r2SCAN predicts that Ga₅MnSc₂ (I4/mmm) has a Sc 3d projected DOS at the Fermi level (states/eV per Sc atom) of 0.66, a Mn 3d projected DOS at the Fermi level (states/eV per Mn atom) of 0.65, a Ga 4s projected DOS at the Fermi level (states/eV per Ga atom) of 0.043 and a Ga 4p projected DOS at the Fermi level (states/eV per Ga atom) of 0.18.

r²SCAN shifted to the HSE06 gap predicts that Y2GeO5 (P21/c) has a direct absorption edge (α = 1 μm⁻¹) of 5.83 eV, a calculated absorption onset relative to the band gap of 0.12 eV, a direct absorption edge (α = 10 μm⁻¹) of 6.76 eV, an absorption coefficient at 589 nm from direct transitions of 0.00 per μm and a limiting efficiency of a 0.5-micrometre-thick solar cell based on the direct absorption spectrum of 0.0 %.

r2SCAN predicts that ZnPt₆Co (P4/mmm) has a μ_0M of 0.30 T and a spin polarization at E_F of 11 %.

diffusion Monte Carlo on cohesion (with LDA's fixed nodes, against r²SCAN) gives dolomite CaMg(CO3)2 (R-3) a DMC correction to the cohesive energy of -0.07 eV atom⁻¹.

r²SCAN+U predicts that UCs₂Br₅Cl (I4mm) has an in-plane (ab) hole effective mass of 8.3 m_e and an effective mass of holes in the c direction of 9.6 m_e.

optB86b-vdW predicts that Zn substituting for Pt (site 3 of 4) in MoPt9In2 (P4/mmm) (1 in 18) (remark: doubtful: it includes the strain energy of another functional's geometry) has a substitution energy E_sub of 0.0 eV.

DD-RSH-CAM with spin-orbit coupling predicts that hexagonal digallium trisulfide has a calculated bandgap energy of 3.5 eV. As measured, Ga2S3 (Cc) has a band gap of 3.2 eV.

r2SCAN gives La₂SiO₇C (P-1) (T/K = 600) a frequency at which the normalised accumulated lattice thermal conductivity reaches 50% of 58 cm-1 and a frequency at which the normalised accumulated lattice thermal conductivity reaches 90% of 383 cm-1.

PBEsol predicts that MoN₂ (molybdenum dinitride) (P6₃/mmc) (+2.4% strain applied along the [1-100] axis) has a volume of 9 Å³/atom.

HSE06 gives SnPtSi (R-3m) a calculated bandgap energy of 0.0 eV.

r²SCAN with HSE06 band edges gives a F_O center in ordered In₁.₅Ga₀.₅O₃ (R-3) (18f position, fractional coordinates 0.02, 0.2, 0.4, synthesis conditions most favouring the defect) a defect formation energy E^f for a mid-gap Fermi level of -1.47 eV.

r2SCAN gives ZnMg₃₁O₃₂ (Pm-3m) (T/K = 300) an ω at 50% κ_ph accumulation (100 nm grains) of 230 cm-1 and an ω at 90% κ_ph accumulation (100 nm grains) of 443 cm-1.